[r2SCAN+rVV10] Ni2MnTe3 [Pmmn]: total magnetic moment per formula unit = 0.00 μB
[DFT-r2SCAN] Ga3 Zr5 [P6_3/mcm]: total magnetic moment per formula unit = 1.19 μB
[r2SCAN+rVV10] Pb2PtTeO6 [R3]: total magnetic moment per formula unit = 0.00 μB
[DFT-HSE06] Co1 Cu4 Ni1 [P2/m] (remark: another spin order may be lower): total magnetic moment per formula unit = 3.11 μB
[DFT-r2SCAN] Eu1 Ge1 H2 Ni1 [P6_3/mmc]: total magnetic moment per formula unit = 0.00 μB
[r2SCAN+rVV10] ilmenite-type CoVO3 [R-3] (remark: other calculations of this phase find no net moment): total magnetic moment per formula unit = 4.0 μB
[DFT-r2SCAN] Al2 Be2 In3 N9 Si2 [Pna2_1]: total magnetic moment per formula unit = 0.00 μB
[DFT-r2SCAN] Ba1 La2 O8 Sr1 V2 [Amm2] (remark: another spin order may be lower): total magnetic moment per formula unit = 4.00 μB
[HSE12s] Cu1 Fe7 [Fm-3m] (remark: another spin order may be lower): total magnetic moment per formula unit = 21.93 μB
[r2SCAN+rVV10] Co1 Cu3 Ni1 [Imm2] (remark: another spin order may be lower): total magnetic moment per formula unit = 2.42 μB
[DFT-PBE] Ag1 Cr1 F6 Rb2 [Fm-3m] (remark: other calculations of this phase find no net moment): total magnetic moment per formula unit = 3.0 μB
[r2SCAN+rVV10] LaSnI [P-3m1]: total magnetic moment per formula unit = 0.00 μB
[r2SCAN+U] Mo1 O3 Zn1 [C2/c] (remark: the magnetic order is undecided): total magnetic moment per formula unit = 2.0 μB
[DFT-r2SCAN] Au3Cd [I4/mmm]: total magnetic moment per formula unit = 0.00 μB
[DFT-r2SCAN] Ca1 Cr2 La1 O6 [Pc] (remark: another spin order may be lower): total magnetic moment per formula unit = 0.78 μB
[DFT-r2SCAN] Ag4 Ba1 Mg2 Si2 [P4/mmm]: total magnetic moment per formula unit = 0.00 μB
[optB86b-vdW] Bi1 Cl2 Sb1 [C2/m]: total magnetic moment per formula unit = 0.00 μB
[DFT-r2SCAN] Bi2 Mn1 Sc1 [P-6m2] (remark: the magnetic order is undecided): total magnetic moment per formula unit = 3.86 μB
[DFT-r2SCAN] YBCS [Immm]: total magnetic moment per formula unit = 0.00 μB
[DFT-r2SCAN] O9 Se3 Sm2 [P-1] (remark: 4f moments left out): total magnetic moment per formula unit = 0.00 μB
[DFT-r2SCAN] KAg2VS4 [I-42m]: total magnetic moment per formula unit = 0.00 μB
[DFT-r2SCAN] Ta2 V1 W1 [Fm-3m]: total magnetic moment per formula unit = 0.00 μB
[DFT-r2SCAN] Ac2 Ru1 Zn1 [P4/mmm]: total magnetic moment per formula unit = 0.4 μB
[r2SCAN+rVV10] Bi3 Pb1 [P-3m1]: total magnetic moment per formula unit = 0.00 μB